Simulation summary

| Formula | Space group | Functional | Result |
|---|---|---|---|
| Hf3O8Sn | P1 | r2SCAN | enthalpy of formation -3.3 eV per atom |
| BiHg2K2 | Immm | r²SCAN+rVV10 | color coordinate L* 78; CIE a* -4; b* 5; chroma (C*_ab) 7 |